Calculated properties

Co3MnTb2Si4 [C222] was studied in PBEsol+DMFT, where its electronic heat capacity coefficient γ equals 20.08 mJ/(mol K²). BiNiO3 [R3c] (+2% uniaxial strain along [0001]) was studied in PBEsol+DMFT, where its electronic heat capacity coefficient γ equals 11.525 mJ/(mol K²).